Task: estimate the r²SCAN+rVV10 result for CsPt2Se3 (space group #166) (at 600 K).
Answer: cubic forces at classical thermal displacements percent of harmonic 25, four phonon percent of heat carrying phonons scattering 17 and tunnelling percent of conductivity 10

Q: What does r²SCAN with HSE06 band edges give for S on the N site (SN) in Y2(CN2)3 (space group #167) (in equilibrium with the phases into which the crystal would decompose)?
A: The formation energy with Fermi level in mid gap is 2.81 eV.

Task: estimate the r²SCAN with HSE06 band edges result for Li on the Zn site (LiZn) in zincospiroffite (Zn2Te3O8) (remark: further charges may be stable).
Answer: transition level above valence band (+1/-1) 1.00 eV and transition level below conduction band (+1/-1) 3.75 eV

Task: estimate the DFT (r2SCAN) result for V9Os3Ir2B22 (space group #187).
Answer: density 8.82 g/cm³, energy above competing phases 24 meV/atom, cohesive energy 6.65 eV/atom and states at Fermi level 0.34 per eV per atom